DFT results

When Cr₁₂BP₃ (space group P1, triclinic) is calculated with DFT (r2SCAN), the magnetic moment is 0.01 μB per atom.
We ran DFT (r2SCAN) on SnLaCa (space group P4/nmm, tetragonal) and found that its reflectance (450 nm) is 52 %, its reflectance (550 nm) is 44 %, its reflectance (633 nm) is 45 % and its reflectance (650 nm) is 45 %.
When Mg₂CuLaSe₄ (space group Cmcm, orthorhombic) is calculated with r²SCAN shifted to the HSE06 gap, the calculated onset above band gap is 0.67 eV, the onset of direct absorption at 10 per μm is 3.04 eV, the direct absorption at 589 nm is 0.00 per μm and the efficiency of an ideal solar cell 0.5 μm thick by direct absorption is 10.1 %.
We ran r²SCAN with HSE06 band edges on TaGe₂ in contact with InP(110) (remark: this method failed a lab check: a barrier's change between two contacts on one III–V crystal; this method failed a lab check: a barrier's change between two nitrides or other such compounds on Si or Ge) and found that its electron barrier is 0.26 eV and its hole barrier is 1.07 eV.
When PuNi3-type Ir₃Nd is calculated with hybrid DFT (HSE06) (remark: 4f levels left out), the calculated band gap is 0.00 eV.
When Th₂BeSrN₄ (space group Cmcm, orthorhombic) is calculated with r²SCAN shifted to the HSE06 gap + spin-orbit coupling, the calculated onset above band gap is 0.90 eV, the onset of direct absorption at 10 per μm is 3.41 eV, the direct absorption at 589 nm is 0.00 per μm and the efficiency of an ideal solar cell 0.5 μm thick by direct absorption is 8.2 %.
When PtBa₂Ge (space group R3m, rhombohedral) is calculated with r²SCAN+rVV10, the volume is 38.2 Å³ per atom.
We ran hybrid DFT (HSE06) on Ba₃Sb₂O₈ (space group R3̄m, rhombohedral) and found that its calculated least direct gap is 4.67 eV.
We ran sX-LDA on a (101̄0)-oriented surface of PbZnF₆ (space group R3̄, rhombohedral) (7.6-Å-thick slab) and found that its surface ionization energy is 10.57 eV.
We ran DFT (r2SCAN) on Hf₃S (space group Cmcm, orthorhombic) and found that its calculated band gap is 0.00 eV.
We ran r²SCANh on Ga2Se5 (space group C2) and found that its static dielectric constant is 9.5.
When Sn on Ga's site in Ga2SiSe (space group I-42d) (in the growth that favours it most) is calculated with r²SCAN with HSE06 band edges, the formation energy with Fermi level in mid gap is 1.00 eV.
When a neutral Ti vacancy (V_Ti) in Ir₃TiCa₂ (space group P6₃/mmc, hexagonal) (36-atom simulation cell) is calculated with r²SCAN+SOC, the density of states within about 0.4 eV of the Fermi level is 0.679 states/eV per atom.
When Ni8Zn (space group Immm) is calculated with r²SCAN+rVV10, the volume is 10.6 Å³ per atom.
We ran PET-OMat-S (machine-learned potential) on Pt₂Mo₂NbSi₆ (space group Cm, monoclinic) (remark: without LO-TO splitting) and found that its highest zone-center phonon is 380 cm⁻¹.
When Al₉Mn₃Sr (space group C2/m, monoclinic) is calculated with DFT (r2SCAN) (remark: metallic, and in good metals electrons carry most of the heat), the bulk over shear modulus is 1.26, the longitudinal sound speed is 6.50 km/s, the transverse sound speed is 4.03 km/s, the mean sound speed is 4.44 km/s, the Debye temperature is 519 K and the minimum lattice thermal conductivity is 1.2 W/(m K).